Calculated properties

Q: What does r2SCAN+rVV10 give for V2Ba3S8 in #166 (remark: has imaginary modes; without LO-TO splitting)?
A: The top zone-centre optical mode is 528 1/cm.

Q: What does DFT-HSE06 give for PdK4P2S8 in #2 (remark: without LO-TO splitting)?
A: The top zone-centre optical mode is 607 1/cm.

Task: estimate the DFT-r2SCAN result for α-strontium disilicide (remark: without LO-TO splitting).
Answer: top zone-centre optical mode 408 1/cm

Q: What does DFT-r2SCAN give for ScBiBa2O5 in #36 (remark: has imaginary modes; without LO-TO splitting)?
A: The top zone-centre optical mode is 612 1/cm.

Q: What does DFT-HSE06 give for ZnCuRhHf in #119 (remark: without LO-TO splitting)?
A: The top zone-centre optical mode is 199 1/cm.

Task: estimate the PET-OMAD-S (machine-learned potential) result for AlIn3P2As2 in #38 (+1.5% [001] uniaxial strain, lateral dimensions fixed) (remark: without LO-TO splitting).
Answer: top zone-centre optical mode 354 1/cm

Task: estimate the DFT-r2SCAN result for disodium chromate in #148 (ε_biax = -0.5% in the (0001) plane) (remark: without LO-TO splitting).
Answer: top zone-centre optical mode 973 1/cm

Task: estimate the DFT-r2SCAN result for Gd3La13O24 in #5 (remark: without LO-TO splitting).
Answer: top zone-centre optical mode 529 1/cm

Task: estimate the DFT-r2SCAN result for VCu3Te2Se2 in #35 (remark: without LO-TO splitting).
Answer: top zone-centre optical mode 340 1/cm

Task: estimate the DFT-PBEsol result for W2IrPt in Cmmm (remark: without LO-TO splitting).
Answer: top zone-centre optical mode 199 1/cm

Q: What does DFT-r2SCAN give for Ti2(PO4)3 in R-3c (remark: without LO-TO splitting)?
A: The top zone-centre optical mode is 1122 1/cm.

Q: What does PBEsol+D3(BJ) give for CsSbI6 in #166 (remark: without LO-TO splitting)?
A: The top zone-centre optical mode is 149 1/cm.